Task: estimate the HSE06 result for CaB₂C₆ in No. 63.
Answer: calculated electronic band gap 1.06 eV

Q: What does r2SCAN give for nickel germanide (Ni₂Ge) in No. 129?
A: The Ni 3d partial density of states at the Fermi level per eV per Ni atom is 0.26, the Ge 4s partial density of states at the Fermi level per eV per Ge atom is 0.049 and the Ge 4p partial density of states at the Fermi level per eV per Ge atom is 0.16.

Q: What does r2SCAN give for YAsP4 in P21/m?
A: The elastic constant C44 is 41.1 GPa, the elastic constant C55 is 43.2 GPa, the elastic constant C66 is 41.4 GPa, the elastic constant C15 is -14.6 GPa, the elastic constant C25 is 2.9 GPa and the elastic constant C35 is -12.6 GPa.

Q: What does r2SCAN give for the Ti-Rh-Pd compound TiRhPd in No. 194?
A: The wavelength of the reflectance dip is 440 nm and the minimum reflectance of the dip is 58 %.